Computed values

When Ba$_4$ZrV$_3$O$_{12}$ in P4mm, no. 99 is calculated with r2SCAN, the unit cell volume is 263.4 Å³ and the number of formula units Z is 1.

We ran r2SCAN on Ta4MnC5 in R-3m and found that its volume of the conventional unit cell (hexagonal axes) is 319.8 Å³ and its number of formula units Z is 3.

When PbF$_4$ in C2/c, no. 15 is calculated with rVV10, the unit cell volume (Z = 4) is 261.2 Å³.

When CsI in P63/mmc is calculated with PBEsol, the volume of the unit cell (4 atoms) is 278.7 Å³.

We ran PBEsol on ZrSi$_2$O$_6$ in C222, no. 21 and found that its unit-cell volume is 309.3 Å³ and its number of formula units Z is 2.

When YNbMo2 in P2/m is calculated with PBE, the volume of the conventional unit cell (4 atoms) is 77.09 Å³.

We ran r²SCAN+rVV10 on Sn$_6$Te$_3$Se$_2$S in C2/m, no. 12 and found that its conventional cell volume is 687.8 Å³ and its number of formula units Z is 2.

When BaBi$_2$S$_4$ in R-3m, no. 166 is calculated with LDA, the volume of the conventional unit cell (hexagonal axes) is 552.1 Å³, the number of atoms in the cell is 21 and the volume per atom is 26.29 Å³.

We ran PET-OMAD-S+D3(BJ) (machine-learned potential) on Zr3Si3N8 in C2 and found that its unit cell volume (28 atoms) is 322.4 Å³.

We ran r2SCAN on SrCaWO$_5$ in P2$_1$2$_1$2$_1$, no. 19 and found that its unit cell volume (32 atoms) is 421.8 Å³.

We ran r2SCAN on Rb4Au9 in R-3m and found that its unit cell volume (hexagonal axes) is 1021 Å³, its number of atoms in the cell is 39 and its volume per atom is 26.18 Å³.

We ran rev-vdW-DF2 on WMoS2Te2 in P-6m2 and found that its volume of the unit cell is 128.9 Å³, its number of atoms in the cell is 6 and its volume per atom is 21.48 Å³.

We ran PBEsol on CsCl-type YbZn and found that its cell volume is 42.81 Å³, its number of atoms in the cell is 2 and its volume per atom is 21.41 Å³.

We ran r2SCAN on Cu2HgSnS4 in I-42m and found that its unit-cell volume is 341.3 Å³ and its number of atoms in the cell is 16.

We ran r²SCAN+rVV10 on KSO$_4$ in P-1, no. 2 and found that its volume of the conventional unit cell (Z = 2) is 172.9 Å³.

When Ti$_2$WN$_3$ in I4/mmm, no. 139 is calculated with PET-OMAD-S (machine-learned potential), the unit-cell volume (12 atoms) is 114.3 Å³.